tetragonal H5 Pb1 Zr3 (P4/nmm)
functional: r²SCAN
unit cell volume: 224.6 Å³
number of atoms in the cell: 18
volume per atom: 12.48 Å³

trigonal Bi1 In1 Te1 (P$\bar{3}$m1)
functional: r2SCAN+rVV10
volume of the unit cell (6 atoms): 219.5 Å³

triclinic F48 Mo8 Nb1 Y7 (P$\bar{1}$)
functional: r2SCAN+U
cell volume: 1083 Å³
number of atoms in the cell: 64
volume per atom: 16.92 Å³

rhombohedral Ba3 In4 O9 (R32)
functional: r²SCAN
unit cell volume (hexagonal axes): 740.2 Å³
number of atoms in the cell: 48
volume per atom: 15.42 Å³

orthorhombic Al1 Cr1 Fe1 Ru1 (Imm2)
functional: r²SCAN
volume of the conventional unit cell: 102.4 Å³
number of atoms in the cell: 8

monoclinic Cs2 O15 V4 Zn4 (C2/c)
functional: r²SCAN
unit cell volume (Z = 4): 1731 Å³

monoclinic Cd2 N1 Sb3 Sn2 (C2)
functional: r²SCAN
cell volume V (Z = 2): 460.2 Å³
volume per atom: 28.76 Å³

WHfO4 (Cmmm)
functional: PBE
cell volume V (Z = 2): 146.4 Å³

cubic Si (Ia$\bar{3}$)
functional: GFN1-xTB (tight binding)
unit cell volume (16 atoms): 322.4 Å³
volume per atom: 20.15 Å³

C13H12N2O5 (P-1)
functional: r2SCAN+rVV10
unit cell volume: 579.2 Å³
number of formula units Z: 2
volume per atom: 9.050 Å³

cubic B1 N1 (F$\bar{4}$3m)
functional: MS2
volume of the conventional unit cell (8 atoms): 46.68 Å³
volume per atom: 5.835 Å³

trigonal Bi1 H1 K1 Tl1 (P3m1)
functional: r2SCAN+D3(BJ)
unit-cell volume: 115.5 Å³
number of atoms in the cell: 4

rhombohedral Ag6 Al1 (R$\bar{3}$)
functional: SevenNet-0 (machine-learned potential)
unit cell volume (hexagonal axes, 21 atoms): 369.8 Å³

rhombohedral Gd1 Li1 O2 (R$\bar{3}$m)
functional: PBEsol
conventional cell volume (hexagonal axes): 185.4 Å³
number of formula units Z: 3
volume per atom: 15.45 Å³

triclinic ordered PdBr$_{0.5}$Cl$_{1.5}$ (P1)
functional: r2SCAN+rVV10
cell volume: 135.8 Å³
number of atoms in the cell: 6

C7H8N4S (P21)
functional: r2SCAN+D3(BJ)
remark: doubtful: the cell isn't fully relaxed
unit-cell volume (40 atoms): 397.7 Å³